Simulation summary

| crystal | space group | case | theory | BEEF-vdW ensemble uncertainty in the H adsorption energy [eV] | BEEF-vdW ensemble spread in ΔE_ads(CO) [eV] | σ_BEEF-vdW(ΔE_ads(H) − ΔE_ads(CO)) [eV] |
|---|---|---|---|---|---|---|
| Cu2ZrAs2(01-11) slab | P-3m1 | slab: large | the study of adsorption in BEEF-vdW (on RPBE's structures) | 0.14 | 0.14 | 0.08 |